We ran PET-OMat-S (machine-learned potential) on HfWO4 (P2_1) and found that its unit-cell volume (12 atoms) is 139.9 Å³ and its volume per atom is 11.66 Å³.
When chalcopyrite ZnSiAs2 (I-42d) is calculated with PBEsol, the cell volume is 342.3 Å³, the number of atoms in the cell is 16 and the volume per atom is 21.39 Å³.